Simulation summary

| Crystal | Space group | Functional | B$_0$ [GPa] |
|---|---|---|---|
| HfZrAsP | P-6m2 | r2SCAN meta-GGA | 140 |
| Mg$_8$Cd$_2$SeS$_9$ | P3m1 | r2SCAN meta-GGA | 58 |
| Cu$_3$Zn$_2$Ga | Cmmm | r2SCAN meta-GGA | 133 |
| Hf$_2$TaSi$_2$ | P4/mbm | r2SCAN meta-GGA | 175 |
| Y$_2$(CN$_2$)$_3$ (yttrium carbodiimide) | R-3c | r2SCAN meta-GGA | 80 |
| La2IrCuGe4 | Amm2 | r2SCAN meta-GGA | 99 |
| DyNi4As2 | P42/mnm | r2SCAN meta-GGA | 162 |
| MgSi$_2$B$_{12}$ | Pbam | r2SCAN meta-GGA | 172 |
| Ta$_3$B$_4$ | Immm | r2SCAN meta-GGA | 309 |
| Ca$_3$Ni$_7$Ga$_2$ | R-3m | r2SCAN meta-GGA | 104 |
| Cd$_2$Hg$_4$S$_3$Se$_3$ | Cm | PET-MAD-S 1.6 (machine-learned potential) | 51 |
| Cu$_6$MnTaSe$_8$ | F-43m | r2SCAN meta-GGA | 37 |
| LaCo$_3$ | R-3m | r2SCAN meta-GGA | 90 |
| Bi$_3$SbO$_4$F$_4$ | Cm | SevenNet-0+D3(BJ) (machine-learned potential) | 49 |
| Fe$_2$CuGe$_2$ | Pmma | r2SCAN meta-GGA | 119 |
| RhSnRuO6 | P42nm | r2SCAN meta-GGA | 241 |